Calculated properties

Calculations on Y$_{2}$GeS$_{4}$ [Fd$\bar{3}$m] with r2SCAN yield a volume of the unit cell of 1441 Å³ and a number of formula units Z of 8.